Simulation summary

1. pyrite-type RuSe2: r2SCAN+rVV10 formation energy -0.6 eV atom⁻¹; vs observed: formation enthalpy = -170.55 kJ/mol
2. LuAuGe (No. 186): DFT-r2SCAN formation energy -0.8 eV atom⁻¹
3. Y2AlTaO7 (P21): DFT-r2SCAN formation energy -3.5 eV atom⁻¹
4. W2ReOs4BeB2 (No. 36): DFT-r2SCAN formation energy -0.1 eV atom⁻¹